## MnCr₂VTe₆ (R3)
r2SCAN+rVV10 results
states at the Fermi level: 0.48 per eV per atom

## Sr₂Pd₄AuGa₃ (P4̄m2)
DFT-r2SCAN results
states at the Fermi level: 0.46 per eV per atom

## Zr2GaSi (Amm2)
DFT-r2SCAN results
states at the Fermi level: 0.41 per eV per atom

## MnCoNi₁₄ (Amm2)
DFT-r2SCAN results
states at the Fermi level: 1.03 per eV per atom